Crystal & Symmetry & Theory & Average nearest-neighbor distance at the 4-coordinate Sn site [Å] \\
\hline
SnTa$_2$S$_4$Se$_2$ & #12 & r2SCAN+D3(BJ) & 2.778 \\